Simulation summary

With perturbation theory (r²SCAN), we obtain for ZrRb₂Te₃ (P2₁/c) an electronic permittivity, as AMSET was given it of 9.0.